{"compound": "Sc2O3 (100)/SrCO3 (101) interface", "method": "r²SCAN+rVV10 with HSE06 band edges", "valence band offset ΔEv (positive if lower in SrCO3) [eV]": 0.724, "conduction band offset ΔEc (positive if lower in SrCO3) [eV]": 0.00726}
{"compound": "Ca2AsI (0001)/AlP (111)A interface", "method": "r²SCAN+rVV10 with HSE06 band edges", "valence band offset ΔEv (positive if lower in AlP) [eV]": 1.14, "conduction band offset ΔEc (positive if lower in AlP) [eV]": 0.98}
{"compound": "SrZn2As2 (0001)/GeSe (001) interface", "method": "r²SCAN+rVV10 with HSE06 band edges", "valence band offset ΔEv (positive if lower in GeSe) [eV]": 0.22, "conduction band offset ΔEc (positive if lower in GeSe) [eV]": -0.02}
{"compound": "Fdd2 Sr3P4(010) on I4/mmm Ba4Sb2O(001)", "method": "r²SCAN+rVV10 with HSE06 band edges", "valence band offset ΔEv (positive if lower in Ba4Sb2O) [eV]": -0.24, "conduction band offset ΔEc (positive if lower in Ba4Sb2O) [eV]": 0.31}
{"compound": "I41/a BaWO4(001) on Fd-3m CoCr2O4(100)", "method": "r²SCAN+rVV10 with HSE06 band edges", "valence band offset ΔEv (positive if lower in CoCr2O4) [eV]": -1.70, "conduction band offset ΔEc (positive if lower in CoCr2O4) [eV]": 0.662}
{"compound": "InGaSb2 (001) [zincblende (100)]/ZnSnSb2 (100) interface, coincidence cell 3", "method": "hybrid DFT (HSE06)", "remark": "not checked against measurements", "valence band offset ΔEv (positive if lower in ZnSnSb2) [eV]": -0.02, "conduction band offset ΔEc (positive if lower in ZnSnSb2) [eV]": -0.26}
{"compound": "c-BN (110)/WSe2 (0001) interface", "method": "r²SCAN+rVV10 with HSE06 band edges", "valence band offset ΔEv (positive if lower in WSe2) [eV]": -2.93, "conduction band offset ΔEc (positive if lower in WSe2) [eV]": 1.45}
{"compound": "triclinic HfZrO4 (001) [baddeleyite (001)]/BaSiF6 (10-10) interface", "method": "r²SCAN+rVV10 with HSE06 band edges", "valence band offset ΔEv (positive if lower in BaSiF6) [eV]": 3.02, "conduction band offset ΔEc (positive if lower in BaSiF6) [eV]": -1.93}
{"compound": "CaCl2 (110)/AlInP2 (100) [zincblende (110)] interface", "method": "r²SCAN+rVV10 with HSE06 band edges", "valence band offset ΔEv (positive if lower in AlInP2) [eV]": -2.97, "conduction band offset ΔEc (positive if lower in AlInP2) [eV]": 1.88}
{"compound": "YPtSb (100)/LiH (100) interface", "method": "r²SCAN+rVV10 with HSE06 band edges", "valence band offset ΔEv (positive if lower in LiH) [eV]": 3.01, "conduction band offset ΔEc (positive if lower in LiH) [eV]": -0.307}
{"compound": "CuInTe2 (110)/InAs (110) interface", "method": "hybrid DFT (HSE06)", "valence band offset ΔEv (positive if lower in InAs) [eV]": 0.28}
{"compound": "ZnGeAs2 (110)/Ge (110) interface", "method": "r²SCAN+rVV10 with HSE06 band edges", "remark": "not checked against measurements", "valence band offset ΔEv (positive if lower in Ge) [eV]": -0.47, "conduction band offset ΔEc (positive if lower in Ge) [eV]": -0.12}
{"compound": "BaMg2Bi2 (0001)/Ba2MgWO6 (100) interface", "method": "r²SCAN+rVV10 with HSE06 band edges", "valence band offset ΔEv (positive if lower in Ba2MgWO6) [eV]": 4.31, "conduction band offset ΔEc (positive if lower in Ba2MgWO6) [eV]": 0.595}
{"compound": "InN (10-10)/SrSiO3 (11-1) interface", "method": "r²SCAN+rVV10 with HSE06 band edges", "valence band offset ΔEv (positive if lower in SrSiO3) [eV]": 2.62, "conduction band offset ΔEc (positive if lower in SrSiO3) [eV]": -3.16}
{"compound": "Pmc21 ScAlN2(010) [wurtzite (10-10)] on Fm-3m SrTe(100)", "method": "r²SCAN+rVV10 with HSE06 band edges", "valence band offset ΔEv (positive if lower in SrTe) [eV]": -0.41, "conduction band offset ΔEc (positive if lower in SrTe) [eV]": 1.60}
{"compound": "I-42d MgGeAs2(100) on C2/m Al2O3(100)", "method": "r²SCAN+rVV10 with HSE06 band edges", "valence band offset ΔEv (positive if lower in Al2O3) [eV]": 3.48, "conduction band offset ΔEc (positive if lower in Al2O3) [eV]": -1.64}